Within r2SCAN + spin-orbit coupling, valence-band holes in monoclinic Ca2Mg5Si8O22F2 in C2/m is found to have a Seebeck coefficient α for a doping density of 1e+18/cm³ at 300 K of 689 uV/K, a Seebeck coefficient α for a doping density of 1e+19/cm³ at 300 K of 491 uV/K, a Seebeck coefficient α for a doping density of 1e+20/cm³ at 300 K of 292 uV/K and a Seebeck coefficient α for a doping density of 1e+21/cm³ at 300 K of 94 uV/K.